Computed values

K2NaSbF6 [P21/c] by r²SCAN => V_zz(K) -1.16 ×10²¹ V/m², electric field gradient asymmetry η at the potassium nucleus 0.33, K quadrupolar coupling constant C_Q (absolute value) 1.69 MHz, highest K NQR frequency 0.860 MHz, V_zz(Na) -0.138 ×10²¹ V/m², electric field gradient asymmetry η at the sodium nucleus 0.28
Fm-3m BaTe(100) on Fm-3m SrO(100) by r2SCAN+rVV10 with HSE06 band edges => VBO (film relative to the substrate) 1.58 eV, CBO (film relative to the substrate) -1.15 eV